Calculations on Sr$_{2}$CaMg$_{6}$N$_{6}$ (strontium calcium magnesium nitride) (P$\bar{3}$1m) with WC yield a unit-cell volume (Z = 1) of 211.3 Å³.
Calculations on C28H16S2 (P21/c) with r2SCAN+D3(BJ) yield a unit-cell volume of 908.1 Å³ and a number of formula units Z of 2.
Calculations on Ge$_{2}$Sb$_{2}$S$_{5}$ (Cm) with DFT-PBE yield a volume of the conventional unit cell of 460.6 Å³ and a number of atoms in the cell of 18.
With PET-OMAD-S (machine-learned potential), we obtain for K$_{2}$MgZnAs$_{2}$ (potassium magnesium zinc arsenide) (P$\bar{4}$m2) a volume of the conventional unit cell (6 atoms) of 148.9 Å³.
Calculations on tulameenite (CuPt$_{2}$Fe) with DFT-r2SCAN yield a volume of the conventional unit cell (4 atoms) of 54.74 Å³ and a volume per atom of 13.69 Å³.
Calculations on the Mg-Y-Sc-Co compound Mg$_{6}$YSc$_{3}$Co$_{4}$ (Cm) with SevenNet-l3i5 (machine-learned potential) (remark: doubtful: it relaxed to a cell whose proportions differ from the given one's by over 8%) yield a volume of the unit cell (Z = 2) of 558.8 Å³.
Calculations on CsLaCdBr$_{6}$ (cesium lanthanum cadmium bromide) (P$\bar{3}$1c) with r2SCAN+rVV10 yield a volume of the conventional unit cell of 735.5 Å³ and a number of atoms in the cell of 18.
Calculations on W$_{2}$MoSe$_{6}$ (tungsten molybdenum selenide) (P$\bar{6}$m2) with PET-MAD-S 1.6+D3(BJ) (machine-learned potential) yield a volume of the unit cell (Z = 1) of 190.9 Å³.
With DFT-PBE, we obtain for SrAl$_{2}$Si$_{2}$ (strontium aluminum silicide) (P$\bar{3}$m1) a unit-cell volume (5 atoms) of 114.3 Å³.
With PBE+D3, we obtain for Al$_{2}$In$_{4}$N$_{3}$As$_{3}$ (Pmm2) a conventional cell volume of 235.6 Å³, a number of formula units Z of 1 and a volume per atom of 19.63 Å³.
Calculations on hcp Zn with DFT-r2SCAN yield a cell volume V of 28.64 Å³ and a number of atoms in the cell of 2.
With r2SCAN+D3(BJ)-ATM, we obtain for ScIn$_{3}$GaN$_{5}$ (scandium indium gallium nitride) (Imm2) a volume of the unit cell of 287.2 Å³ and a number of formula units Z of 2.
With DFT-r2SCAN, we obtain for the Zr-Ni-Cu-Zn compound ZrNiCuZn (F$\bar{4}$3m) a unit-cell volume (Z = 4) of 228.2 Å³.
Calculations on the Ti-Ru-Ni-Al compound TiRuNiAl (P4mm) with vdW-DF-cx yield a unit cell volume of 53.29 Å³ and a number of formula units Z of 1.
Calculations on Cd$_{2}$PbSSe$_{2}$ (Imm2) with DFT-PBEsol yield a unit cell volume (Z = 2) of 362.0 Å³.
Calculations on elpasolite YLiCs$_{2}$Cl$_{6}$ (Fm$\bar{3}$m) with r2SCAN+rVV10 yield a unit cell volume of 1120 Å³, a number of formula units Z of 4 and a volume per atom of 28.01 Å³.
Calculations on ScGa$_{4}$N$_{5}$ (scandium gallium nitride) (I4/m) with DFT-r2SCAN yield a unit cell volume (20 atoms) of 196.8 Å³.
Calculations on Ag2InAlSe2S2 (C2) with DFT-r2SCAN yield a unit-cell volume of 391.7 Å³ and a number of formula units Z of 2.
With r2SCAN+U+rVV10, we obtain for FeSb$_{2}$C$_{6}$O$_{6}$F$_{12}$ (P4/mnc) a volume of the conventional unit cell (54 atoms) of 767.3 Å³.
With DFT-PBEsol, we obtain for W$_{3}$MoO$_{12}$ (tungsten molybdenum oxide) (Pmmm) a unit cell volume of 220.1 Å³ and a number of atoms in the cell of 16.
Calculations on BiCa$_{4}$Sr$_{12}$As$_{3}$Te$_{10}$ (R3m) with r2SCAN+rVV10 yield a cell volume V (hexagonal axes) of 3190 Å³ and a number of formula units Z of 3.
With rev-vdW-DF2, we obtain for ZnSc$_{2}$InN (zinc scandium indium nitride) (P4/mmm) a unit cell volume of 83.39 Å³ and a number of atoms in the cell of 5.
Calculations on the Ti-Nb compound Ti$_{2}$Nb$_{5}$ (R$\bar{3}$m) with DFT-PBEsol yield a unit-cell volume (hexagonal axes) of 360.3 Å³, a number of atoms in the cell of 21 and a volume per atom of 17.16 Å³.
Calculations on K2Na2OI2 (I4/mmm) with MACE-MPA-0 (machine-learned potential) yield a unit-cell volume of 449.1 Å³, a number of formula units Z of 2 and a volume per atom of 32.08 Å³.
With DFT-r2SCAN, we obtain for ScYB$_{2}$O$_{6}$ (R$\bar{3}$) a conventional cell volume (hexagonal axes) of 327.8 Å³ and a number of atoms in the cell of 30.
Calculations on the Ta-Au-Al compound TaAuAl (P$\bar{6}$2m) with DFT-PBEsol yield a conventional cell volume of 149.4 Å³ and a number of atoms in the cell of 9.
With DFT (LDA), we obtain for Hg$_{4}$STe$_{3}$ (Cm) a conventional cell volume (16 atoms) of 510.5 Å³.
With MACE-MPA-0+D3(BJ) (machine-learned potential), we obtain for MgZn4Se4Te (R3m) a volume of the conventional unit cell (hexagonal axes) of 738.3 Å³, a number of formula units Z of 3 and a volume per atom of 24.61 Å³.
With DFT-PBEsol, we obtain for Zr$_{3}$Hf$_{2}$C$_{2}$N$_{3}$ (Immm) a volume of the conventional unit cell of 239.9 Å³ and a number of atoms in the cell of 20.
Calculations on BiFeO$_{4}$ (bismuth iron oxide) (I4$_{1}$md) with r2SCAN+U yield a volume of the conventional unit cell of 291.4 Å³, a number of atoms in the cell of 24 and a volume per atom of 12.14 Å³.
Calculations on MgCu$_{3}$B (magnesium copper boride) (Pm$\bar{3}$m) with DFT-PBEsol yield a cell volume of 61.71 Å³ and a number of formula units Z of 1.
With DFT-r2SCAN, we obtain for the Mn-Fe-Co compound Mn$_{3}$Fe$_{2}$Co$_{2}$ (Fmmm) a unit cell volume of 358.0 Å³ and a number of formula units Z of 4.